Co3TeO6 (R3)
functional: DFT-PBEsol
remark: not the ground state
unit-cell volume (hexagonal axes, Z = 3): 313.9 Å³

DyFeGe2 (P21/m)
functional: DFT (r2SCAN)
unit-cell volume (8 atoms): 145.0 Å³

brookite (TiO2)
functional: SevenNet-l3i5 (machine-learned potential)
unit-cell volume: 264.8 Å³
number of atoms in the cell: 24
volume per atom: 11.03 Å³

HfNbMn2 (P4/mmm)
functional: MACE-MPA-0 (machine-learned potential)
unit-cell volume (4 atoms): 60.19 Å³

ordered Ba0.5Sr0.5WO4 (I-4m2)
functional: N12
unit-cell volume: 430.6 Å³
number of atoms in the cell: 24

MgIn (Pm-3m)
functional: WC
unit-cell volume: 45.25 Å³
number of atoms in the cell: 2

La4GdO7 (Cm)
functional: DFT (r2SCAN)
unit-cell volume: 800.2 Å³
number of atoms in the cell: 48

Co2TeO3 (C2/c)
functional: r2SCAN+U
unit-cell volume (Z = 4): 337.0 Å³